Computed values

r2SCAN predicts that N3 V1 Zn2 (Cmc2_1) has a bulk modulus B of 171 GPa.
r2SCAN gives As3 Rb2 Rh4 Si1 (P-4m2) a bulk modulus B of 38 GPa.
r2SCAN predicts that rocksalt BaO (Fm-3m) has a bulk modulus B of 76 GPa. In experiments on it, the bulk modulus is 69 GPa (NaCl type).
r2SCAN predicts that monoclinic V6C5 (C2/m) has a bulk modulus B of 248 GPa.
r²SCAN+rVV10 predicts that Ge3Se2S (P21/m) has a bulk modulus B of 28 GPa.
r2SCAN gives Ge4 Ir3 Pd1 (Pm) a bulk modulus B of 177 GPa.
PET-OMat-S (machine-learned potential) predicts that Br2 Ca1 Cl4 K1 Sb1 (C2) has a bulk modulus B of 12 GPa.
r2SCAN gives Rh1 Sb1 Se1 (P2_13) a bulk modulus B of 122 GPa.